| Crystal | Symmetry | System | Theory | Chemical isomer shift of antimony with respect to InSb [mm/s] | eQV_zz(Sb) [mm/s] | EFG tensor eigenvalue Vzz for Sb [×10²¹ V/m²] | ηQ(Sb) |
|---|---|---|---|---|---|---|---|
| LaRhSbO6 | P312, #149 | 121Sb Mössbauer parameters | r2SCAN | 7.01 | -3.21 | 7.32 | 0.16 |